Computed values

MgCd₂Sn₂Se₅ (R3m, No. 160); r2SCAN; conventional cell volume (hexagonal axes): 727.3 Å³; number of formula units Z: 3